Computed values

- Sr2AgAu6Ge (space group C2/m, no. 12): r2SCAN interband contribution to ε2 at 0.5 eV 68, interband contribution to ε2 at 0.75 eV 47, interband contribution to ε2 at 1 eV 38, interband contribution to ε2 at 1.25 eV 27, interband contribution to ε2 at 1.5 eV 23, interband contribution to ε2 at 2 eV 15
- Ti2W3 (space group R-3m): r2SCAN spontaneous magnetization 0.073 T, spin polarisation at the Fermi level 6 %
- AgSbS3 (space group Cmcm, no. 63): PBEsol volume per atom 21.1 Å³/atom
- SrFe(TeO3)2 (space group C2/c, no. 15): r²SCAN+U shifted to the HSE06 gap zero-frequency electronic refractive index 1.90, electronic contribution to the dielectric constant 3.60, optical constant n at 589 nm 1.96, zero-frequency electronic birefringence Δn(0) 0.112, Δn(589 nm) 0.128, direct optical absorption onset E_onset at 1 μm⁻¹ 2.80 eV
- ordered Cd0.75Zn0.25Se (space group P-43m, no. 215), native cadmium interstitial, growth conditions most conducive to defect formation: r²SCAN+rVV10 with HSE06 band edges (remark: further charges may be stable) formation energy in the +1 charge state with the Fermi level at the valence band maximum 0.76 eV, formation energy in the 0 charge state with the Fermi level at the valence band maximum 2.34 eV
- ErAsTe (space group Pnma, no. 62): r2SCAN centre of the most intense infrared absorption band 131 1/cm, integrated IR intensity (strongest peak) 154 km/mol, infrared intensity sum 497 km/mol, maximum polar-mode LO frequency ωLO 173 1/cm
- TiSe (space group Pnma): LAK average DOS within approximately ±0.4 eV of the Fermi level 0.545 states/eV per atom
- CaZnSi3O8 (space group P-1, no. 2): r2SCAN maximum polar-mode LO frequency ωLO 1216 1/cm